{"compound": "Ag1 Ba1 H1", "space_group": "Cmcm, #63", "system": "compare: mixture", "method": "PBE against the same mixture", "energy in PBE above the mixture of its competing phases [meV per atom]": 65}
{"compound": "NaGaTi2O6", "space_group": "Amm2", "system": "compare: mixture", "method": "PBE against the same mixture", "energy in PBE above the mixture of its competing phases [meV per atom]": 39}
{"compound": "Ba3 Cu1 O5 Sr1", "space_group": "Cmcm, #63", "system": "compare: mixture", "method": "PBE against the same mixture", "energy in PBE above the mixture of its competing phases [meV per atom]": 37}